Computed values

With r2SCAN meta-GGA, we obtain for Hf2Zr3Ni2 (C2/m, #12) a unit cell volume (14 atoms) of 270.2 Å³.
With r2SCAN+rVV10, we obtain for C12H12O7 (P-1, #2) a unit cell volume (62 atoms) of 542.5 Å³ and a volume per atom of 8.750 Å³.
Calculations on ZrGe2SiO8 (C2/m, #12) with SevenNet-0 (machine-learned potential) yield a unit cell volume (Z = 2) of 242.1 Å³.
Calculations on BaSrMgMoO6 (F-43m, #216) with HSE06 hybrid DFT yield a unit cell volume of 509.0 Å³ and a number of formula units Z of 4.
With r2SCAN+rVV10, we obtain for Sr3Tc2O7 (I4/mmm) a unit cell volume (Z = 2) of 317.0 Å³ and a volume per atom of 13.21 Å³.
Calculations on Ag4Zn2SnSiO8 (P1) with r2SCAN meta-GGA yield a unit cell volume of 222.6 Å³ and a number of formula units Z of 1.
Calculations on IrCu2Al (P4/mmm, #123) with DFT (PBE) yield a unit cell volume (4 atoms) of 52.53 Å³.
With r2SCAN meta-GGA, we obtain for Pt4AlGa3 (Im-3m) a unit cell volume (16 atoms) of 235.5 Å³.
Calculations on FeOsO4 (P2/c) with r2SCAN+U yield a unit cell volume of 143.4 Å³, a number of atoms in the cell of 12 and a volume per atom of 11.95 Å³.
Calculations on Al9In3N2 (P-3m1, #164) with r2SCAN meta-GGA yield a unit cell volume of 242.8 Å³ and a number of formula units Z of 1.
With r2SCAN+U, we obtain for BeCr12GeO21 (R-3, #148) a unit cell volume (hexagonal axes, Z = 6) of 2041 Å³.
Calculations on rhombohedral nickel subsulfide with PET-OMat-S (machine-learned potential) yield a unit cell volume (hexagonal axes) of 200.3 Å³, a number of formula units Z of 3 and a volume per atom of 13.36 Å³.
With HSE06 hybrid DFT, we obtain for Zn2Sn2PAs3 (C2, #5) a unit cell volume of 396.8 Å³ and a number of formula units Z of 2.
With r2SCAN meta-GGA, we obtain for Pd4Pt5Zn (P4/mmm) a unit cell volume of 148.8 Å³ and a number of atoms in the cell of 10.
With DFT (PBEsol), we obtain for TaAsSe (Immm, #71) a unit cell volume of 220.8 Å³ and a number of formula units Z of 4.
Calculations on Ga3AlN3P (P3m1, #156) with DFT (PBEsol) yield a unit cell volume of 104.2 Å³, a number of atoms in the cell of 8 and a volume per atom of 13.02 Å³.
Calculations on PbTiO4 (P2/c, #13) with r2SCAN+rVV10 yield a unit cell volume (Z = 2) of 140.9 Å³.
With r2SCAN+rVV10, we obtain for Sr2LaGa11O20 (Cm, #8) a unit cell volume (Z = 2) of 852.7 Å³.
With HSEsol, we obtain for Cu3In2GaTe6 (Cm) a unit cell volume of 683.8 Å³, a number of formula units Z of 2 and a volume per atom of 28.49 Å³.
Calculations on Mg2AlAsN4 (Pmn21, #31) with HSE06 hybrid DFT yield a unit cell volume of 183.4 Å³, a number of atoms in the cell of 16 and a volume per atom of 11.46 Å³.
With r2SCAN meta-GGA, we obtain for Si2GeGa (Cm, #8) a unit cell volume (Z = 2) of 155.2 Å³.
Calculations on YScS2 (P4/mmm, #123) with revTPSS yield a unit cell volume (4 atoms) of 77.72 Å³.
Calculations on Zr4CoNi (I422, #97) with r2SCAN meta-GGA yield a unit cell volume (Z = 2) of 218.6 Å³ and a volume per atom of 18.22 Å³.
Calculations on HfPd3 (R-3m, #166) with r2SCAN+rVV10 yield a unit cell volume (hexagonal axes) of 561.6 Å³ and a number of formula units Z of 9.